Calculated properties

HISS run on SnGe2C5 (R3m) finished: calculated band gap = 0.00 eV
hybrid DFT (HSE06) run on Sn13C (I-4m2) finished: calculated band gap = 0.00 eV
hybrid DFT (HSE06) run on Ba4PBr2Cl (P2/m) finished: calculated band gap = 0.00 eV
HISS run on In3CuSb2Te2 (P-4m2), uniaxial [100] strain of -1% finished: calculated band gap = 0.89 eV
HSE06+D3(BJ) run on SnHfSe2Te2 (P-3m1) finished: calculated band gap = 0.00 eV
DFT (LDA) run on B2CSe (I-42d) finished: calculated band gap = 0.58 eV
hybrid DFT (HSE06) run on TiSe5 (Cmcm) finished: calculated band gap = 0.00 eV
hybrid DFT (HSE06) run on B1 YN, geometry optimized with r2SCAN finished: calculated band gap = 1.09 eV; vs observed: band gap 1.5 eV
hybrid DFT (HSE06) run on Al2SrSe4 (Cccm) finished: calculated band gap = 4.10 eV
SOGGA run on Sn3Sb2Se6 (P-31m) finished: calculated band gap = 0.00 eV
r2SCAN+rVV10 run on Sn2PbSe3 (P-3m1) finished: calculated band gap = 0.00 eV
HSEsol run on CaSn2RuS6O24 (R3) finished: calculated band gap = 1.67 eV
HSEsol run on Al2AuCuSe4 (I-4), at 4 GPa finished: calculated band gap = 1.90 eV
DFT (PBEsol) run on V2Sc (P6/mmm), ε_biax = +3% in the (0001) plane, all other strains zero finished: calculated band gap = 0.00 eV
DFT (r2SCAN) run on Fe2YSi2 (I4/mmm) finished: calculated band gap = 0.00 eV
hybrid DFT (HSE06) run on Sn2Pt5Ag5 (Pmmm) finished: calculated band gap = 0.00 eV
optB88-vdW run on Ta2Hf2CN3 (P3m1) finished: calculated band gap = 0.00 eV
WC run on AlAuNiHf (P-3m1) finished: calculated band gap = 0.00 eV
r2SCAN+D4 run on BaSrCu2Si4 (C2/m), 2 + 2 superlattice finished: calculated band gap = 0.00 eV
hybrid DFT (HSE06) run on ScCaCsF6 (Imma) finished: calculated band gap = 8.37 eV
hybrid DFT (HSE06) run on C11H12Cl2N2OS2 (P-1) finished: calculated band gap = 3.96 eV
DFT (PBEsol) run on Zn2As2O7 (C2/m) finished: calculated band gap = 2.02 eV
BEEF-vdW run on Ga2InPdLa (I-4m2) finished: calculated band gap = 0.00 eV
optB86b-vdW run on C11H20N2Te3 (P1) finished: calculated band gap = 1.07 eV